crystal, space group, functional, result
ReO2, Pbcn, r²SCAN, electron density of states mass 1.4 m_e; effective density of conduction states at 300 K 3.9e+19 per cm³; distance to the next conduction band of its spin 0.88 eV; hole mass 1.1 m_e; hole density of states mass 4.5 m_e; effective density of valence states at 300 K 2.4e+20 per cm³
C13H13N3O4, Pc, r2SCAN+rVV10, electron density of states mass 7.8 m_e; effective density of conduction states at 300 K 5.4e+20 per cm³; distance to the next conduction band 0.00 eV; hole mass 31 m_e; hole density of states mass 18 m_e; effective density of valence states at 300 K 1.9e+21 per cm³
triclinic AgBiVO5, "P-1, #2", r²SCAN, electron density of states mass 11 m_e; effective density of conduction states at 300 K 8.7e+20 per cm³; distance to the next conduction band of its spin 0.00 eV; hole mass 5.1 m_e; hole density of states mass 7.1 m_e; effective density of valence states at 300 K 4.8e+20 per cm³
monoclinic TlPbBiS3, "P21/m, #11", r2SCAN+rVV10, electron density of states mass 0.41 m_e; effective density of conduction states at 300 K 6.5e+18 per cm³; distance to the next conduction band 0.00 eV; hole mass 0.35 m_e; hole density of states mass 0.43 m_e; effective density of valence states at 300 K 7e+18 per cm³
rhombohedral ordered Cd0.75Zn0.25Br2, "R-3m, #166", r2SCAN+rVV10, electron density of states mass 0.28 m_e; effective density of conduction states at 300 K 3.8e+18 per cm³; distance to the next conduction band 0.30 eV; hole mass 1.9 m_e; hole density of states mass 9.8 m_e; effective density of valence states at 300 K 7.7e+20 per cm³
trigonal InNpSnCl6, "P-31c, #163", r2SCAN+rVV10, electron density of states mass 13 m_e; effective density of conduction states at 300 K 1.2e+21 per cm³; distance to the next conduction band of its spin 0.00 eV; distance to the conduction bottom of the other spin 0.60 eV; hole mass 37 m_e; hole density of states mass 12 m_e
monoclinic KTaSBr4, "C2, #5", r2SCAN+rVV10, electron density of states mass 2.0 m_e; effective density of conduction states at 300 K 7e+19 per cm³; distance to the next conduction band 0.35 eV; hole mass 2.6 m_e; hole density of states mass 6.0 m_e; effective density of valence states at 300 K 3.7e+20 per cm³
monoclinic Na2SeO3, "P21/c, #14", r²SCAN, electron density of states mass 1.8 m_e; effective density of conduction states at 300 K 6.1e+19 per cm³; distance to the next conduction band 0.00 eV; hole mass 3.0 m_e; hole density of states mass 4.1 m_e; effective density of valence states at 300 K 2.1e+20 per cm³
monoclinic C11H18N4S3, "P21, #4", r2SCAN+rVV10, electron density of states mass 3.2 m_e; effective density of conduction states at 300 K 1.4e+20 per cm³; distance to the next conduction band 0.00 eV; hole mass 3.2 m_e; hole density of states mass 3.8 m_e; effective density of valence states at 300 K 1.9e+20 per cm³
monoclinic PbCdOCl2, "P21/c, #14", r²SCAN, electron density of states mass 0.86 m_e; effective density of conduction states at 300 K 2e+19 per cm³; distance to the next conduction band 0.30 eV; hole mass 3.2 m_e; hole density of states mass 4.5 m_e; effective density of valence states at 300 K 2.4e+20 per cm³
monoclinic LaIn2AlSe6, "C2/c, #15", r2SCAN+rVV10, electron density of states mass 1.0 m_e; effective density of conduction states at 300 K 2.5e+19 per cm³; distance to the next conduction band 0.15 eV; hole mass 1.0 m_e; hole density of states mass 1.6 m_e; effective density of valence states at 300 K 5e+19 per cm³
half-Heusler ScRhTe, -, r²SCAN, electron density of states mass 1.7 m_e; effective density of conduction states at 300 K 5.3e+19 per cm³; distance to the next conduction band 0.53 eV; hole mass 0.31 m_e; hole density of states mass 0.96 m_e; effective density of valence states at 300 K 2.4e+19 per cm³
orthorhombic KFeF4, "Pnma, #62", r2SCAN+U, electron density of states mass 42 m_e; effective density of conduction states at 300 K 6.8e+21 per cm³; distance to the next conduction band of its spin 0.00 eV; hole mass 5.4 m_e; hole density of states mass 7.1 m_e; effective density of valence states at 300 K 4.8e+20 per cm³
monoclinic N3SO2F, "Cc, #9", r2SCAN+rVV10, electron density of states mass 16 m_e; effective density of conduction states at 300 K 1.5e+21 per cm³; distance to the next conduction band 0.00 eV; hole mass 10 m_e; hole density of states mass 11 m_e; effective density of valence states at 300 K 9.1e+20 per cm³
FeAsP, Pmn21, r²SCAN, electron density of states mass 2.3 m_e; effective density of conduction states at 300 K 9e+19 per cm³; distance to the next conduction band 0.31 eV; hole mass 2.0 m_e; hole density of states mass 6.1 m_e; effective density of valence states at 300 K 3.8e+20 per cm³
cubic CsAlO2, "Fd-3m, #227", r²SCAN, electron density of states mass 0.36 m_e; effective density of conduction states at 300 K 5.3e+18 per cm³; distance to the next conduction band 1.01 eV; hole mass 2.0 m_e; hole density of states mass 10 m_e; effective density of valence states at 300 K 8.3e+20 per cm³
monoclinic K3Sr2UO6, "C2/m, #12", r2SCAN+U, electron density of states mass 6.5 m_e; effective density of conduction states at 300 K 4.2e+20 per cm³; distance to the next conduction band of its spin 0.05 eV; distance to the conduction bottom of the other spin 0.22 eV; hole density of states mass 22 m_e; effective density of valence states at 300 K 2.7e+21 per cm³
Ba4In2Te2S5, P4/mbm, r2SCAN+rVV10, electron density of states mass 4.5 m_e; effective density of conduction states at 300 K 2.4e+20 per cm³; distance to the next conduction band 0.00 eV; hole mass 0.85 m_e; hole density of states mass 2.4 m_e; effective density of valence states at 300 K 9.3e+19 per cm³
C3H5BrCuN3S, P21/c, r2SCAN+rVV10, electron density of states mass 5.2 m_e; effective density of conduction states at 300 K 2.9e+20 per cm³; distance to the next conduction band 0.00 eV; hole density of states mass 22 m_e; effective density of valence states at 300 K 2.6e+21 per cm³; distance to the next valence band 0.00 eV
orthorhombic Rb2LiAs, "Cmcm, #63", r2SCAN+rVV10, electron density of states mass 0.20 m_e; effective density of conduction states at 300 K 2.2e+18 per cm³; distance to the next conduction band 0.75 eV; hole mass 4.6 m_e; hole density of states mass 13 m_e; effective density of valence states at 300 K 1.2e+21 per cm³
(NO2)RuF6, Cmmm, r2SCAN+rVV10, electron density of states mass 36 m_e; effective density of conduction states at 300 K 5.5e+21 per cm³; distance to the next conduction band of its spin 0.01 eV; hole mass 48 m_e; hole density of states mass 42 m_e; effective density of valence states at 300 K 6.9e+21 per cm³
C6H6N4O4, P-1, r2SCAN+rVV10, electron density of states mass 7.4 m_e; effective density of conduction states at 300 K 5.1e+20 per cm³; distance to the next conduction band 0.13 eV; hole mass 5.3 m_e; hole density of states mass 7.5 m_e; effective density of valence states at 300 K 5.2e+20 per cm³
monoclinic TlGa2Cl8, "C2/m, #12", r2SCAN+rVV10, electron density of states mass 5.9 m_e; effective density of conduction states at 300 K 3.6e+20 per cm³; distance to the next conduction band of its spin 3.40 eV; hole mass 7.6 m_e; hole density of states mass 12 m_e; effective density of valence states at 300 K 9.9e+20 per cm³
monoclinic Nb3O5, "Cc, #9", r²SCAN, electron density of states mass 3.3 m_e; effective density of conduction states at 300 K 1.5e+20 per cm³; distance to the next conduction band of its spin 0.12 eV; hole mass 4.0 m_e; hole density of states mass 5.9 m_e; effective density of valence states at 300 K 3.6e+20 per cm³